Calculated properties

formula; symmetry; method; on-site magnetic moment m_Yb [Bohr magnetons]
YbFe2O4; C2/m; r²SCAN+U; 0.75